When C<sub>5</sub>H<sub>6</sub>N<sub>3</sub>NaO<sub>7</sub> in P2<sub>1</sub>/m is calculated with r2SCAN+rVV10, the carbon 2p occupation number per atom is 2.4, the mean energy of the filled carbon 2p states measured from the valence band edge is -4.96 eV, the oxygen 2p occupation number per atom is 4.6, the mean energy of the filled oxygen 2p states measured from the valence band edge is -3.25 eV, the nitrogen 2p occupation number per atom is 2.4 and the mean energy of the filled nitrogen 2p states measured from the valence band edge is -5.67 eV.

When Ho$_{4}$NiGa$_{12}$ in Im$\bar{3}$m, no. 229 is calculated with r2SCAN, the gallium 4p occupation number per atom is 2.0 and the mean energy of the filled gallium 4p states measured from the Fermi level is -3.56 eV.

When SnYb in P4/mmm is calculated with r2SCAN, the tin 5p occupation number per atom is 2.6 and the mean energy of the filled tin 5p states measured from the Fermi level is -2.41 eV.

When BiAlSe2 in R-3m is calculated with r2SCAN+rVV10, the bismuth 6s occupation number per atom is 2.0, the mean energy of the filled bismuth 6s states measured from the Fermi level is -10.84 eV, the bismuth 6p occupation number per atom is 2.8, the mean energy of the filled bismuth 6p states measured from the Fermi level is -2.78 eV, the aluminum 3p occupation number per atom is 1.8 and the selenium 4p occupation number per atom is 4.6.

When Ca4Au5Sn3 in Cm is calculated with r2SCAN, the gold 5d occupation number per atom is 9.8, the mean energy of the filled gold 5d states measured from the Fermi level is -4.72 eV, the tin 5s occupation number per atom is 1.6, the mean energy of the filled tin 5s states measured from the Fermi level is -7.61 eV, the tin 5p occupation number per atom is 3.5 and the mean energy of the filled tin 5p states measured from the Fermi level is -2.74 eV.

When AuPtPd<sub>2</sub>Mg<sub>4</sub> in R-3m is calculated with r2SCAN, the palladium 4d occupation number per atom is 9.7, the mean energy of the filled palladium 4d states measured from the Fermi level is -3.06 eV, the platinum 5d occupation number per atom is 9.5, the mean energy of the filled platinum 5d states measured from the Fermi level is -3.25 eV, the gold 5d occupation number per atom is 9.8 and the mean energy of the filled gold 5d states measured from the Fermi level is -5.28 eV.

When OsCeGe<sub>3</sub> in I4mm is calculated with r2SCAN, the cerium 5d occupation number per atom is 2.1, the mean energy of the filled cerium 5d states measured from the Fermi level is -2.88 eV, the cerium 4f occupation number per atom is 1.2, the mean energy of the filled cerium 4f states measured from the Fermi level is -0.40 eV, the osmium 5d occupation number per atom is 7.2 and the mean energy of the filled osmium 5d states measured from the Fermi level is -2.69 eV.

We ran r2SCAN on Pb2B5O9Br in Pnn2 and found that its oxygen 2p occupation number per atom is 4.9, its mean energy of the filled oxygen 2p states measured from the valence band edge is -3.40 eV, its bromine 4p occupation number per atom is 5.4 and its mean energy of the filled bromine 4p states measured from the valence band edge is -1.63 eV.

When Al<sub>8</sub>IrZr<sub>2</sub> in P4/mmm is calculated with r2SCAN, the zirconium 4d occupation number per atom is 3.5, the mean energy of the filled zirconium 4d states measured from the Fermi level is -2.71 eV, the iridium 5d occupation number per atom is 8.3, the mean energy of the filled iridium 5d states measured from the Fermi level is -4.07 eV, the aluminum 3p occupation number per atom is 2.1 and the mean energy of the filled aluminum 3p states measured from the Fermi level is -4.03 eV.

When Ni<sub>4</sub>MgCa<sub>5</sub> in C2/m is calculated with r2SCAN, the nickel 3d occupation number per atom is 9.1 and the mean energy of the filled nickel 3d states measured from the Fermi level is -1.63 eV.

When Gd<sub>3</sub>Si<sub>2</sub>S<sub>8</sub>Br in C2/c is calculated with r2SCAN, the bromine 4p occupation number per atom is 5.4 and the mean energy of the filled bromine 4p states measured from the valence band edge is -1.49 eV.

We ran r2SCAN on Y10Ga3Bi3 in P-62m and found that its bismuth 6s occupation number per atom is 1.6, its mean energy of the filled bismuth 6s states measured from the Fermi level is -11.57 eV, its bismuth 6p occupation number per atom is 3.7 and its mean energy of the filled bismuth 6p states measured from the Fermi level is -3.14 eV.